Calculated properties

C13H22O (P21) / r2SCAN+rVV10 shifted to the HSE06 gap / threshold energy for direct absorption of 1 per micrometer 6.79 eV / calculated E_onset − Eg 1.44 eV / threshold energy for direct absorption of 10 per micrometer 7.30 eV / direct absorption coefficient at 589 nm 0.00 per μm / η_max of an ideal 0.5 μm thick solar cell (direct transitions only) 0.0 %
C20H22CuO4 (P-1, no. 2) / r2SCAN+rVV10 shifted to the HSE06 gap / threshold energy for direct absorption of 1 per micrometer 3.93 eV / calculated E_onset − Eg 0.85 eV / threshold energy for direct absorption of 10 per micrometer 4.01 eV / direct absorption coefficient at 589 nm 0.00 per μm / η_max of an ideal 0.5 μm thick solar cell (direct transitions only) 0.3 %
C11H12F2O4 (C2, no. 5) / r2SCAN+rVV10 shifted to the HSE06 gap / threshold energy for direct absorption of 1 per micrometer 5.15 eV / calculated E_onset − Eg 0.19 eV / threshold energy for direct absorption of 10 per micrometer 5.19 eV / direct absorption coefficient at 589 nm 0.00 per μm / η_max of an ideal 0.5 μm thick solar cell (direct transitions only) 0.0 %
Sn2ClF3 (P21/m, no. 11) / r2SCAN+rVV10 shifted to the HSE06 gap / threshold energy for direct absorption of 1 per micrometer 4.12 eV / calculated E_onset − Eg 0.16 eV / threshold energy for direct absorption of 10 per micrometer 4.52 eV / direct absorption coefficient at 589 nm 0.00 per μm / η_max of an ideal 0.5 μm thick solar cell (direct transitions only) 0.0 %